When hcp Tl (at a pressure of 0.5 GPa) is calculated with DFT-PBEsol, the lowest optical phonon at the zone centre (negative if imaginary) is 33.35 cm⁻¹. We ran DFT-PBEsol on Zn2STe (P3m1) (+1% biaxial strain in the (0001) plane) and found that its shear modulus (Hill average) is 26.24 GPa, its Young's modulus (Hill average) is 68.22 GPa, its elastic constant C11 is 91.80 GPa, its elastic constant C12 is 40.04 GPa and its elastic constant C13 is 33.40 GPa. When YB₃O₆ (P6₃/m) is calculated with DFT (r2SCAN) (remark: without LO-TO splitting), the highest zone-center phonon is 1516 cm-1. When Sr2MnWO6 (R-3) is calculated with r²SCAN+U, the formation energy is -2.60 eV/atom.